We ran SevenNet-0 (machine-learned potential) on Nb2TaZr2N5 (Imm2) and found that its unit cell volume is 231.3 Å³ and its number of formula units Z is 2.

We ran DFT (r2SCAN) on Mg6TeS5 (Pm) and found that its unit cell volume (Z = 1) is 291.6 Å³ and its volume per atom is 24.30 Å³.

We ran DFT (r2SCAN) on SnZnAu2S4 (I-42m) and found that its conventional cell volume (16 atoms) is 361.5 Å³.

We ran vdW-DF2 on GdB6 (Pm-3m) and found that its unit-cell volume is 71.26 Å³ and its number of formula units Z is 1.

When Ti5Ba2HO9 (P4/mmm) is calculated with DFT (r2SCAN), the volume of the unit cell (Z = 1) is 196.7 Å³ and the volume per atom is 11.57 Å³.

We ran DFT (PBEsol) on PbZr (Pnma) and found that its volume of the unit cell (Z = 4) is 189.6 Å³.

We ran DFT (r2SCAN) on chalcopyrite FeCuS2 and found that its unit cell volume (Z = 4) is 288.0 Å³ and its volume per atom is 18.00 Å³.

We ran DFT-LDA on Sn3Mg5Na2 (I4/mmm) and found that its cell volume is 490.2 Å³ and its number of formula units Z is 2.